Computed values

At the r2SCAN level, CaYRh2In4 [Amm2] shows an absorptive part of the interband relative permittivity at 3 eV of 14 and an absorptive part of the interband relative permittivity at 5 eV of 7.0.
At the r2SCAN level, Zr<sub>5</sub>Au<sub>3</sub>B [P6<sub>3</sub>/mcm, No. 193] shows an absorptive part of the interband relative permittivity at 3 eV of 11 and an absorptive part of the interband relative permittivity at 5 eV of 10.